{"formula": "Ni13In9 with Pt on 4 of 13 Ni sites and Zn on 3 of 9 In sites", "xc": "r²SCAN", "volume change on forming from the elements [%]": -9.97, "heat of formation [eV/atom]": -0.277, "energy above competing phases [eV/atom]": 0.076}
{"formula": "Pd8Se2S", "sg": "C2/m", "xc": "r²SCAN", "energy above hull [meV/atom]": 114, "cohesive energy [eV/atom]": 3.85, "states at Fermi level [per eV per atom]": 0.50, "unenhanced Sommerfeld coefficient [mJ/(mol K²)]": 13.0, "density [g/cm³]": 9.97}
{"formula": "Li2AmO3", "sg": "Cmmm", "xc": "r²SCAN", "energy above hull [meV/atom]": 14, "cohesive energy [eV/atom]": 4.85, "states at Fermi level [per eV per atom]": 0.28, "unenhanced Sommerfeld coefficient [mJ/(mol K²)]": 3.90, "density [g/cm³]": 6.92, "formation energy with spin-orbit coupling [eV/atom]": -2.586}
{"formula": "B1 CaPo", "xc": "r²SCAN+rVV10", "isochoric heat capacity (50 K) [J/(mol K)]": 25.2, "isochoric heat capacity (100 K) [J/(mol K)]": 39.8, "isochoric heat capacity (200 K) [J/(mol K)]": 47.0, "isochoric heat capacity (298 K) [J/(mol K)]": 48.6, "isochoric heat capacity (600 K) [J/(mol K)]": 49.6, "isochoric heat capacity (1000 K) [J/(mol K)]": 49.8}